Q: What does PBEsol give for BaEuNi4P4 [C2/m] (remark: another spin order may be lower)?
A: The total spin moment is 6.96 μB per formula unit.

Task: estimate the LDA result for Na3SbS4 [C2].
Answer: total spin moment 0.00 μB per formula unit